With MACE-MPA-0 (machine-learned potential), we obtain for SnPb₅Se₈ [C2/m] (remark: doubtful: it includes the strain energy of another functional's geometry) a mixing enthalpy with respect to R3̄m Sn₃Se₄ and R3̄m Pb₃Se₄ of 10.49 meV atom⁻¹.